According to r2SCAN+D3(BJ)-ATM, cubic MoAl [Fd-3m] has a unit cell volume of 236.2 Å³ and a number of atoms in the cell of 16. At the r2SCAN+U+rVV10 level, triclinic MnPO$_{4}$·6H$_{2}$O [P1] shows a unit cell volume of 187.2 Å³, a number of formula units Z of 1 and a volume per atom of 7.800 Å³.